With r2SCAN, we obtain for the Y-Ru-Pd compound Y6Ru5Pd (space group Immm) a permittivity at 633 nm (ε1) of -3.2 and a permittivity at 633 nm (ε2) of 12. Calculations on the La-Ru-Ir compound La4RuIr2 (space group C2/m) with r2SCAN yield a permittivity at 633 nm (ε1) of 4.2 and a permittivity at 633 nm (ε2) of 24. Calculations on NaEuPt2P2 (space group P63/mmc) with r2SCAN yield a permittivity at 633 nm (ε1) of -6.6 and a permittivity at 633 nm (ε2) of 12. Calculations on the Mg-Pd-Al compound MgPd3Al2 (space group P4/mmm) with r2SCAN yield a permittivity at 633 nm (ε1) of -9.7 and a permittivity at 633 nm (ε2) of 4.1. With r2SCAN, we obtain for YZrCu2Ga2 (space group P-6m2) a permittivity at 633 nm (ε1) of 0.11 and a permittivity at 633 nm (ε2) of 15. With r2SCAN, we obtain for Sr2Pd6Si (space group R-3m) a permittivity at 633 nm (ε1) of -2.0 and a permittivity at 633 nm (ε2) of 17. With r2SCAN, we obtain for the Fe-Co-Rh compound FeCoRh6 (space group P4/mmm) a permittivity at 633 nm (ε1) of -23 and a permittivity at 633 nm (ε2) of 36. Calculations on the Yb-Hg compound YbHg (space group Pm-3m) with r2SCAN yield a permittivity at 633 nm (ε1) of -7.3 and a permittivity at 633 nm (ε2) of 12. Calculations on the magnesium zirconium nitride MgZr3N (space group Cmcm) with r2SCAN yield a permittivity at 633 nm (ε1) of -2.5 and a permittivity at 633 nm (ε2) of 22. Calculations on TiMoB3 (space group Cmcm) with r2SCAN yield a permittivity at 633 nm (ε1) of -1.6 and a permittivity at 633 nm (ε2) of 23. With r2SCAN, we obtain for the Ca-Pd-Ga compound Ca2PdGa10 (space group I4/mmm) a permittivity at 633 nm (ε1) of 3.4 and a permittivity at 633 nm (ε2) of 30. With r2SCAN, we obtain for the gold scandium nitride AuSc4N3 (space group P6_3/mmc) a permittivity at 633 nm (ε1) of -0.86 and a permittivity at 633 nm (ε2) of 5.8. With r2SCAN, we obtain for the Ce-Ir-Pb compound Ce2Ir2Pb (space group P4/mbm) a permittivity at 633 nm (ε1) of -2.3 and a permittivity at 633 nm (ε2) of 33. Calculations on SrNbRuAs2 (space group I-4m2) with r2SCAN yield a permittivity at 633 nm (ε1) of 4.6 and a permittivity at 633 nm (ε2) of 16. With r2SCAN, we obtain for the neodymium iridium germanide NdIrGe2 (space group Immm) a permittivity at 633 nm (ε1) of 6.7 and a permittivity at 633 nm (ε2) of 15. With r2SCAN, we obtain for the Mg-Zr-Co compound MgZrCo2 (space group P4/mmm) a permittivity at 633 nm (ε1) of 1.8 and a permittivity at 633 nm (ε2) of 29.